First-principles data

When GaAlN2 in P3m1 is calculated with PET-OMAD-S (machine-learned potential), the shear modulus (Hill average) is 105.6 GPa, the Young's modulus (Hill average) is 267.3 GPa, the elastic constant C11 is 347.8 GPa, the elastic constant C12 is 132.0 GPa, the elastic constant C13 is 95.12 GPa and the elastic constant C33 is 366.9 GPa. We ran MACE-MPA-0 (machine-learned potential) on trigonal Mn₃STe₂ in P3m1, no. 156 and found that its shear modulus (Hill average) is 13.91 GPa, its Young's modulus (Hill average) is 36.97 GPa, its elastic constant C11 is 54.83 GPa, its elastic constant C12 is 26.19 GPa, its elastic constant C13 is 23.84 GPa and its elastic constant C33 is 67.45 GPa. When tetragonal Cs₂Rb₂Na₄Se₃S in I4mm, no. 107 is calculated with MACE-MPA-0 (machine-learned potential), the shear modulus (Hill average) is 10.53 GPa, the Young's modulus (Hill average) is 27.11 GPa, the highest zone-centre vibration of the computed cell is 195.4 cm⁻¹, the energy of mixing from CsRbNa2S2 and CsRbNa2Se2 in the P4mm structure is 3.768 meV/atom, the Poisson's ratio (Hill average) is 0.287 and the longitudinal speed of sound in a polycrystal is 3.217 km/s. We ran PET-OMat-S (machine-learned potential) on cubic RbKNaSb in F4̄3m, no. 216 and found that its shear modulus (Hill average) is 5.19 GPa, its Young's modulus (Hill average) is 13.96 GPa, its elastic constant C11 is 23.06 GPa, its elastic constant C12 is 10.72 GPa, its elastic constant C44 is 4.63 GPa and its Poisson's ratio (Hill average) is 0.343.